## ScTi2TaN4 (P2/m)
r2SCAN meta-GGA results
theoretical E_g: 0.00 eV

## monoclinic Na3Ce2NpS6 (sodium cerium neptunium sulfide) (C2/m, no. 12)
HSE06 hybrid DFT results
theoretical E_g: 2.05 eV

## monoclinic Co2La4LiNaO12 (P21/c, no. 14)
r2SCAN meta-GGA results
theoretical E_g: 0.34 eV

## rhombohedral Al4P2AsSb (R3m, no. 160), at 2 GPa
r2SCAN0 results
theoretical E_g: 1.58 eV

## YAP (AlYO3)
HSE06 hybrid DFT results
theoretical E_g: 7.36 eV

## rhombohedral CaY2TiO6 (calcium yttrium titanium oxide) (R3, no. 146)
r2SCAN meta-GGA results
theoretical E_g: 4.06 eV

## SrCu2GeSe4 (I222)
HSE06 hybrid DFT results
theoretical E_g: 0.76 eV

## NaAu2Tl (Pmma)
r2SCAN meta-GGA results
theoretical E_g: 0.00 eV

## moganite (SiO2) (C2/c, no. 15), +1.5% biaxial strain in the (010) plane
HISS results
theoretical E_g: 8.75 eV
observed: unstrained SiO2 (amorphous): band gap = 8.8 eV (photoconductivity threshold taken as the gap)

## monoclinic SrCa5O6 (strontium calcium oxide) (C2/m, no. 12)
GW (G₀W₀@PBEsol) results
theoretical E_g: 5.68 eV

## tetragonal intermetallic AlNi6Ga (P4/mmm, no. 123)
PBEsol+DMFT results
theoretical E_g: 0.00 eV

## NaAg2AlCl6 (R3), +2.4% biaxial strain in the (10-10) plane
DFT-LDA results
theoretical E_g: 2.56 eV